DFT results

| Compound | Symmetry | Functional | Result |
|---|---|---|---|
| C13H11NS2 | P-1, #2 | r²SCAN+rVV10 | carbon 2p occupation number per atom 2.8; centroid of the occupied C 2p PDOS (E_VBM = 0) -5.09 eV; hydrogen 1s occupation number per atom 0.7; centroid of the occupied H 1s PDOS (E_VBM = 0) -6.18 eV; nitrogen 2p occupation number per atom 3.4; centroid of the occupied N 2p PDOS (E_VBM = 0) -3.90 eV |
| Pd-Cu-Zn compound Pd6CuZn2 | Fmmm, #69 | r2SCAN | palladium 4d occupation number per atom 9.5; barycentre of the filled part of the Pd 4d band referenced to the Fermi energy -2.48 eV; copper 3d occupation number per atom 9.8; barycentre of the filled part of the Cu 3d band referenced to the Fermi energy -2.15 eV; zinc 3d occupation number per atom 10; barycentre of the filled part of the Zn 3d band referenced to the Fermi energy -6.99 eV |
| BiCa2SbO6 | R3, #146 | r2SCAN | antimony 5p occupation number per atom 1.1; centroid of the occupied Sb 5p PDOS (E_VBM = 0) -4.70 eV; oxygen 2p occupation number per atom 5.2; centroid of the occupied O 2p PDOS (E_VBM = 0) -2.52 eV |
| zirconium tungsten boride (Zr9W4B) | P63/mmc, #194 | r2SCAN | zirconium 4d occupation number per atom 3.0; barycentre of the filled part of the Zr 4d band referenced to the Fermi energy -1.58 eV; tungsten 5d occupation number per atom 5.0; barycentre of the filled part of the W 5d band referenced to the Fermi energy -2.12 eV; boron 2p occupation number per atom 2.7; barycentre of the filled part of the B 2p band referenced to the Fermi energy -2.03 eV |
| Sc-Hf-Co compound ScHfCo2 | Fm-3m, #225 | r2SCAN | scandium 3d occupation number per atom 2.0; barycentre of the filled part of the Sc 3d band referenced to the Fermi energy -2.07 eV; hafnium 5d occupation number per atom 3.2; barycentre of the filled part of the Hf 5d band referenced to the Fermi energy -2.30 eV; cobalt 3d occupation number per atom 7.8; barycentre of the filled part of the Co 3d band referenced to the Fermi energy -2.06 eV |
| rubidium plutonium oxide (Rb2Pu2O5) | P4/mmm, #123 | r²SCAN+U | oxygen 2p occupation number per atom 4.8; centroid of the occupied O 2p PDOS (E_VBM = 0) -2.93 eV |
| anti-ThCr2Si2-type BiCe2O2 | - | r2SCAN | cerium 5d occupation number per atom 1.4; barycentre of the filled part of the Ce 5d band referenced to the Fermi energy -4.27 eV; cerium 4f occupation number per atom 1.2; barycentre of the filled part of the Ce 4f band referenced to the Fermi energy -0.67 eV; bismuth 6s occupation number per atom 1.7; barycentre of the filled part of the Bi 6s band referenced to the Fermi energy -10.39 eV |
| Ca-La-Ga compound Ca5LaGa6 | Cmmm, #65 | r2SCAN | gallium 4p occupation number per atom 2.5; barycentre of the filled part of the Ga 4p band referenced to the Fermi energy -1.47 eV |
| Ca-La-Sn compound CaLa3Sn2 | Ibam, #72 | r2SCAN | lanthanum 5d occupation number per atom 2.1; barycentre of the filled part of the La 5d band referenced to the Fermi energy -1.44 eV; lanthanum 4f occupation number per atom 0.1; barycentre of the filled part of the La 4f band referenced to the Fermi energy -1.06 eV; tin 5s occupation number per atom 1.4; barycentre of the filled part of the Sn 5s band referenced to the Fermi energy -6.97 eV |
| TlBS2 | R-3c, #167 | r²SCAN+rVV10 | thallium 6s occupation number per atom 1.9; centroid of the occupied Tl 6s PDOS (E_VBM = 0) -4.30 eV; thallium 6p occupation number per atom 0.9; boron 2p occupation number per atom 2.3; sulfur 3p occupation number per atom 4.4; centroid of the occupied S 3p PDOS (E_VBM = 0) -3.28 eV |
| scandium aluminum germanide (Sc2AlGe2) | C2/m, #12 | r2SCAN | scandium 3d occupation number per atom 2.0; barycentre of the filled part of the Sc 3d band referenced to the Fermi energy -1.87 eV; aluminum 3p occupation number per atom 2.2; barycentre of the filled part of the Al 3p band referenced to the Fermi energy -4.40 eV; germanium 4s occupation number per atom 1.3; barycentre of the filled part of the Ge 4s band referenced to the Fermi energy -9.18 eV |
| C16H15N3O4 | P-1, #2 | r²SCAN+rVV10 | carbon 2p occupation number per atom 2.7; centroid of the occupied C 2p PDOS (E_VBM = 0) -4.78 eV; hydrogen 1s occupation number per atom 0.7; centroid of the occupied H 1s PDOS (E_VBM = 0) -5.76 eV; oxygen 2p occupation number per atom 4.5; centroid of the occupied O 2p PDOS (E_VBM = 0) -3.30 eV |